{"formula": "Cr₄GeSe₈", "sg": "F4̄3m", "xc": "r2SCAN", "remark": "the magnetic order is undecided", "total spin moment [μB per formula unit]": 11.74}
{"formula": "InLa₃", "sg": "P6₃/mmc", "xc": "r2SCAN", "net moment [μB/formula unit]": 0.70}